| crystal | space group | case | theory | remark | result |
|---|---|---|---|---|---|
| 4H-carborundum | - | pair made of an O interstitial and F at the C position | HSE06 hybrid DFT | shallow levels aren't counted | highest stable charge 1 e; lowest stable charge 0 e |
| diamond cubic elemental silicon | Fd-3m | pair made of a substitutional C impurity and a substitutional As impurity | HSE06 hybrid DFT | shallow levels aren't counted | highest stable charge 1 e; lowest stable charge -1 e |
| HfO2 (hafnium(IV) oxide) | Pca21 | pair made of Si at the Hf position and Al at the Hf position | HSE06 hybrid DFT | the host may rearrange around Al_Hf–Si_Hf(+2); shallow levels aren't counted | highest stable charge 2 e |
| Si2N2O (disilicon dinitride oxide) | Cmc21 | pair made of N on the O site and Al at the Si position | HSE06 hybrid DFT | shallow levels aren't counted | highest stable charge 0 e; lowest stable charge -2 e |
| monoclinic zirconium(IV) oxide | P21/c | pair made of a F interstitial and Cl at the O position | HSE06 hybrid DFT | shallow levels aren't counted | highest stable charge 2 e; lowest stable charge -1 e |
| diamond-cubic Ge | Fd-3m | Bi on Ge's site next to S on Ge's site | HSE06 hybrid DFT | shallow levels aren't counted | highest stable charge 1 e; lowest stable charge -1 e |
| cubic calcium difluoride | - | pair made of a native F interstitial and O at the F position | HSE06 hybrid DFT | O_F–F_i(+2) has rearranged away from the named sites; shallow levels aren't counted | highest stable charge 2 e |